{"formula": "Sr5In2As", "sg": "I4/mcm", "xc": "r2SCAN meta-GGA", "cohesive energy per atom [eV atom⁻¹]": 2.72, "crystallographic density D_x [g/cm3]": 4.27}
{"formula": "rhombohedral RhLuH6", "sg": "R-3m", "xc": "HSE06 hybrid DFT", "bulk modulus [GPa]": 86}
{"formula": "ZrTaSb", "sg": "I4/mmm", "xc": "r2SCAN meta-GGA", "volume-normalized absorption cross section of a small nanosphere in water (400–700 nm) [μm²/μm³]": 15, "volume-normalized absorption cross section of a small nanosphere in water (700–1350 nm) [μm²/μm³]": 5.1}
{"formula": "cubic AlFe4Ti", "sg": "F-43m", "xc": "r2SCAN meta-GGA", "plasma frequency ω_p [eV]": 3.67, "√⟨v_F²⟩ [×10⁵ m/s]": 4.08, "ρλ [×10⁻¹⁶ Ω m²]": 15.7, "degree of spin polarization of the current [%]": 50}
{"formula": "tetragonal In4MgBa5", "sg": "P4/mmm", "xc": "r2SCAN meta-GGA", "reflectivity for light of wavelength 450 nm [%]": 57, "reflectivity for light of wavelength 550 nm [%]": 64, "reflectivity for light of wavelength 633 nm [%]": 63, "reflectivity for light of wavelength 650 nm [%]": 63}
{"formula": "tetragonal Mo3B2", "sg": "P4/mbm", "xc": "r2SCAN meta-GGA", "high-energy cut-off of the phonon spectrum [meV]": 78}
{"formula": "orthorhombic InCuSc", "sg": "Pmma", "xc": "r2SCAN meta-GGA", "density of electronic states at ε_F [per eV per atom]": 0.34}
{"formula": "orthorhombic InScTe3", "sg": "Cmc21", "xc": "r2SCAN+rVV10", "theoretical smallest direct band-gap energy E_g,dir [eV]": 0.85, "theoretical band-gap energy (incl. SOC) [eV]": 0.48}
{"formula": "tetragonal Pt9Co2Cr", "sg": "P4/mmm", "xc": "r2SCAN meta-GGA", "absolute local spin moment on Cr including SOC [μ_B]": 3.16, "absolute local spin moment on Co including SOC [μ_B]": 2.30}
{"formula": "tetragonal Ir2BaB2", "sg": "I4/mmm", "xc": "r2SCAN meta-GGA", "Fermi-level DOS including spin-orbit effects [per eV per atom]": 0.22}
{"formula": "Sc3CrGa3Ge2", "sg": "P-62m", "xc": "r2SCAN meta-GGA", "Cr quadrupolar coupling magnitude [MHz]": 7.53, "highest ν_NQR(Cr) [MHz]": 3.77, "main component V_zz of the EFG tensor at Ga [×10²¹ V/m²]": -8.44, "gallium electric field gradient (EFG) asymmetry parameter": 0.35, "Ga quadrupolar coupling magnitude [MHz]": 34.9, "highest ν_NQR(Ga) [MHz]": 17.8}
{"formula": "monoclinic Ca2O2F2", "sg": "C2/m", "xc": "r2SCAN meta-GGA", "C11 [GPa]": 125, "C12 [GPa]": 61.6, "C13 [GPa]": 53.5, "C22 [GPa]": 162, "C23 [GPa]": 83.6, "C33 [GPa]": 164}
{"formula": "ML WS2 on a PdBi2 electrode", "xc": "r2SCAN+rVV10 with HSE06 band edges", "remark": "this method failed a lab check: a barrier's change between two contacts, against spectra", "Schottky barrier height for electrons [eV]": 0.364, "Schottky barrier height for holes [eV]": 1.702}
{"formula": "YCo2NiGa4", "sg": "R-3m", "xc": "r2SCAN meta-GGA", "worst-axis resistivity scaling figure of merit ρ_0 × λ [×10⁻¹⁶ Ω m²]": 50.9}
{"formula": "hexagonal MgTi3Zr3Se2", "sg": "P-62m", "xc": "r2SCAN meta-GGA", "theoretical bandgap [eV]": 0.00}
{"formula": "triclinic PtGe3P2", "sg": "P1", "xc": "r2SCAN meta-GGA", "C45 [GPa]": -7.3, "C46 [GPa]": -18.4, "C56 [GPa]": 4.5}